Computed values

Q: What does r2SCAN+rVV10 give for HgSnSe (R3m)?
A: The formation energy relative to the convex hull is 193 meV/atom, the E_coh is 2.43 eV atom⁻¹, the density ρ is 6.27 g/cm3 and the formation energy per atom including spin-orbit coupling is -0.095 eV atom⁻¹.

Q: What does r²SCAN give for Bi₄O₄STe (#65)?
A: The atomic volume is 19.1 Å³/atom.

Task: estimate the r²SCAN result for CrMgS₄Y (#74).
Answer: highest phonon frequency ω_max 393 cm-1, frequency of the highest longitudinal optical (LO) mode at the Γ point 388 cm-1, mean vibrational frequency 226 cm-1, Θ_D from the first moment of the phonon DOS 433 K, maximum phonon gap 0 cm-1 and zero-point energy correction 42.0 meV/atom

Q: What does r2SCAN+U give for Ca₃GdO₁₂Ti₄ (#6)?
A: The principal component of the electric field gradient at the gadolinium site is -10.2 ×10²¹ V/m², the Gd quadrupolar asymmetry parameter η_Q is 0.43, the Gd quadrupolar coupling constant C_Q (absolute value) is 312 MHz and the highest-frequency Gd NQR line is 161 MHz.

Q: What does r2SCAN+rVV10 with HSE06 band edges give for the rhombohedral TiNb₃O₆ (101̄1)/monoclinic Ba₂TiO₄ (101̄) heterointerface?
A: The VBO (TiNb₃O₆ − Ba₂TiO₄) is 2.45 eV and the CBO (TiNb₃O₆ − Ba₂TiO₄) is -1.96 eV.

Q: What does PBEsol give for LiHf2Rh (Fm-3m)?
A: The density ρ is 11.45 g/cm3, the decomposition energy (negative if stable) is 128 meV/atom and the DOS at the Fermi level is 0.88 per eV per atom.

Task: estimate the HSE06 result for B₄C₂Rh₄UY (#65).
Answer: D(E) averaged from about 0.4 eV below to about 0.4 eV above E_F 0.173 states/eV per atom, near-E_F spin polarization 9.47 % and largest on-site spin moment 1.946 μ_B

Q: What does r²SCAN give for HfO₆PdSr₂ (#14)?
A: The Pd 4d orbital occupancy per atom is 7.8, the Pd 4d-band center vs. VBM (occupied states) is -3.75 eV, the Hf 5d orbital occupancy per atom is 1.9, the Hf 5d-band center vs. VBM (occupied states) is -3.26 eV, the O 2p orbital occupancy per atom is 5.1 and the O 2p-band center vs. VBM (occupied states) is -2.32 eV.

Q: What does r²SCAN give for FeB-type SiTi?
A: The mean coefficient of linear thermal expansion at 1000 K is 9.5 10⁻⁶/K and the mean coefficient of linear thermal expansion at 1300 K is 9.7 10⁻⁶/K.

Task: estimate the r²SCAN result for Ta2Ni21B6 (Fm-3m).
Answer: absorption cross section per unit volume of a small sphere in water from 400 to 700 nm 14 μm²/μm³ and absorption cross section per unit volume of a small sphere in water from 700 to 1350 nm 5.0 μm²/μm³

Q: What does r²SCAN give for Ga₄Pd₃Y (#123)?
A: The principal component of the electric field gradient at the yttrium site is 7.42 ×10²¹ V/m², the Y quadrupolar asymmetry parameter η_Q is 0.00, the principal component of the electric field gradient at the gallium site is -1.45 ×10²¹ V/m², the Ga quadrupolar asymmetry parameter η_Q is 0.16, the Ga quadrupolar coupling constant C_Q (absolute value) is 6.01 MHz and the highest-frequency Ga NQR line is 3.02 MHz.

In experiments on CdSe (hexagonal, P63mc), the surface electron affinity is 4.95 eV.
Q: What does PBEsol give for the CdSe (0 0 1) surface (#136) (10.8 Å thick film)?
A: The E_vac − E_CBM is 4.40 eV.

Task: estimate the PBEsol result for PdCuSn6 (R-3) (remark: without LO-TO splitting).
Answer: ω_max(Γ) 203 cm-1

Task: estimate the HSE06 result for In₂MgS₂Se₂ (#74).
Answer: calculated E_g 1.31 eV

Q: What does r²SCAN give for SiP (P63/mmc)?
A: The K_0 is 32 GPa.

Task: estimate the HSE06 result for C₅H₅F₃N₂O₃ (#14).
Answer: calculated E_g 4.53 eV